Calculated properties

trigonal Mg$_{5}$BaSb$_{4}$ (P$\bar{3}$m1) by r²SCAN => unit cell volume 293.1 Å³, number of atoms in the cell 10
hexagonal SnInNa (P6$_{3}$mc) by r²SCAN => cell volume V (Z = 2) 160.9 Å³, volume per atom 26.82 Å³